DFT results

## GaSe (gallium monoselenide) (space group No. 140)
r2SCAN meta-GGA results
unit cell volume: 380.5 Å³
number of formula units Z: 8

## VCrP (space group No. 189)
DFT (PBEsol) results
unit cell volume: 104.5 Å³
number of atoms in the cell: 9
volume per atom: 11.61 Å³